Computed values

Task: estimate the BLYP result for Cu6O8Sn [Fm-3m] (at 3 GPa).
Answer: density of states within about 0.4 eV of the Fermi energy 0.439 states/eV per atom

Task: estimate the hybrid DFT (HSE06) result for C17H14Cu2I2NP [P-1].
Answer: theoretical smallest valence-to-conduction band separation at the same k-point 2.82 eV, theoretical energy gap including spin-orbit interaction 2.68 eV and theoretical direct band gap with SOC 2.74 eV

Q: What does r2SCAN+rVV10 give for sulfur [P212121]?
A: The energy offset between the first and second valence bands is 0.00 eV.

Q: What does rev-vdW-DF2 give for ClLaTe [P63mc]?
A: The lowest optical phonon frequency at Γ (imaginary shown as negative) is 44.17 cm^-1, the average lattice thermal conductivity at 300 K is 2.765 W/(m K), the phonon thermal conductivity perpendicular to the c-axis at 300 K is 2.954 W/(m K), the κ_L,c(300 K) is 2.388 W/(m K) and the average κ_L at 300 K (isotopically pure) is 2.788 W/(m K).